Bi2Sb4O8S (P-1); r2SCAN+D4; volume: 17.8 Å3/atom
Fe5GaGe2 (I4/mmm); DFT (r2SCAN); volume: 12.9 Å3/atom
CS2 (Pbcn); r2SCAN+D3(BJ); volume: 26.4 Å3/atom
CdZn3(CN2)4 (I-42m); r2SCAN+rVV10; volume: 13.6 Å3/atom
CePu2H8 (Immm); DFT (r2SCAN); volume: 10.7 Å3/atom
CaTaB4 (P6/mmm); DFT (r2SCAN); volume: 10.4 Å3/atom
MgCdHg2Se4 (P3m1); DFT (PBEsol); volume: 28.1 Å3/atom
In6Al2P3As5 (R3m); DFT (r2SCAN); volume: 26.0 Å3/atom